Simulation summary

PBE gives HP-LaPdSn a total magnetic moment per atom of 0.00 μB/atom.
r2SCAN gives orthorhombic Mg6Hg4Cd in No. 72 a total magnetic moment per atom of 0.00 μB/atom.
PBEsol gives orthorhombic Mn4NiZn5 in No. 65 (+3% equibiaxial strain in (001), other strain components zero) a total magnetic moment per atom of 1.19 μB/atom.
r2SCAN+rVV10 predicts that monoclinic As2SeS2 in No. 4 has a total magnetic moment per atom of 0.00 μB/atom.
r2SCAN+rVV10 gives monoclinic bismuth selenide iodide in No. 12 a total magnetic moment per atom of 0.00 μB/atom.
r2SCAN+U gives monoclinic sodium cobalt orthosilicate in No. 7 a total magnetic moment per atom of 0.00 μB/atom.
r2SCAN predicts that Rb3LuF6 in Fm-3m has a total magnetic moment per atom of 0.00 μB/atom.
r2SCAN gives trigonal Mg2ZrBr6 in No. 156 a total magnetic moment per atom of 0.00 μB/atom.
r2SCAN gives trigonal CaSn2(BO3)2 in No. 147 a total magnetic moment per atom of 0.00 μB/atom.
r2SCAN predicts that half-Heusler TiIrAs in F-43m has a total magnetic moment per atom of 0.00 μB/atom.
r2SCAN+U predicts that orthorhombic LiFeF4 in No. 36 has a total magnetic moment per atom of 0.00 μB/atom.
r2SCAN gives trigonal SrGaPbH in No. 156 a total magnetic moment per atom of 0.00 μB/atom.